DFT results

compound  symmetry  method  remark  result
Ge₄Sn₂S₃Se₃  Cm  GGA-PBEsol  -  conventional cell volume (24 atoms) 535.0 Å³
calcium hexafluoroplumbate  R3̄  r²SCAN  doubtful: two programs disagree under PBEsol  unit cell volume (hexagonal axes, Z = 3) 405.5 Å³
HgPb₃Se₂Te₂  Cmmm  r²SCAN  -  unit cell volume 494.7 Å³; number of atoms in the cell 16
Al₈Te₃Se₃S₂  Pm  PET-OMAD-S+D3(BJ) (machine-learned potential)  -  conventional cell volume 393.7 Å³; number of atoms in the cell 16
ordered Hf₀.₅Zr₀.₅O₂  Pc  GGA-PBEsol  -  cell volume V 133.4 Å³; number of atoms in the cell 12; volume per atom 11.12 Å³
K₃WO₃(PO₄)  P3m1  r²SCAN  -  unit cell volume 195.5 Å³; number of formula units Z 1
beta-silver cadmium iodide  I4̄2m  GFN1-xTB (tight binding)  -  conventional cell volume (14 atoms) 530.2 Å³; volume per atom 37.87 Å³
CoAgCu2  R3m  GGA-PBEsol  -  volume of the unit cell (hexagonal axes) 151.2 Å³; number of formula units Z 3
Li₂HgSiS₂Se₂  C2  PET-OMat-S (machine-learned potential)  -  conventional cell volume 371.0 Å³; number of atoms in the cell 16
RuPtCoAl₃  P4mm  SevenNet-0 (machine-learned potential)  -  cell volume 79.79 Å³; number of formula units Z 1
KCdAs  P4/nmm  HSE  -  unit cell volume (Z = 2) 167.0 Å³
zinc telluride  P6₄22  PET-MAD-S 1.6 (machine-learned potential)  -  unit cell volume (6 atoms) 155.8 Å³
RbTlTe₂  I4/mcm  r²SCAN  -  volume of the conventional unit cell (16 atoms) 608.6 Å³
Na₂TiSb₂O₈  C2/m  r2SCAN+rVV10  -  unit-cell volume (26 atoms) 337.0 Å³; volume per atom 12.96 Å³
AlB₅N₆  Amm2  rev-vdW-DF2  -  volume of the conventional unit cell 235.8 Å³; number of atoms in the cell 24
ZrTiWN₄  P2/m  r²SCAN  -  unit cell volume 81.41 Å³; number of atoms in the cell 7; volume per atom 11.63 Å³